First-principles data

r2SCAN+rVV10 gives Au(AsF6)F2 [No. 2] a unit cell volume (Z = 2) of 270.4 Å³.
r2SCAN+rVV10 gives GeW2S6 [C2] a unit cell volume of 2183 Å³ and a number of formula units Z of 12.
r²SCAN gives Li4CdO3 [No. 166] a cell volume V (hexagonal axes, Z = 3) of 223.4 Å³.
r²SCAN gives Fe4CoB3 [No. 140] a unit cell volume (Z = 4) of 284.5 Å³.
vdW-DF-C09 gives HfAu4Zn [No. 216] a conventional cell volume (Z = 4) of 439.3 Å³.
revPBE gives InVGe2 [No. 160] a unit cell volume (hexagonal axes, Z = 3) of 242.0 Å³.
HSE06 predicts that K3B6O10Br [R3m] has a unit-cell volume (hexagonal axes, Z = 3) of 795.0 Å³ and a volume per atom of 13.25 Å³.
r²SCAN predicts that Ag2Cd3HgAl2S8 [Pm] has a cell volume V of 375.4 Å³ and a number of atoms in the cell of 16.
Stillinger-Weber (force field) predicts that Cd4SSe3 [Amm2] has a unit cell volume of 431.2 Å³, a number of formula units Z of 2 and a volume per atom of 26.95 Å³.
LDA gives Na4Se5S [No. 8] a unit cell volume of 451.0 Å³ and a number of atoms in the cell of 20.
MACE-MPA-0 (machine-learned potential) predicts that GaAlNSb [No. 25] (remark: doubtful: it relaxed to a cell whose proportions differ from the given one's by over 8%) has a unit cell volume of 73.98 Å³, a number of formula units Z of 1 and a volume per atom of 18.49 Å³.
HSE06+D3(BJ) predicts that Al3GaTeSe2S [No. 6] has a unit cell volume (8 atoms) of 196.3 Å³.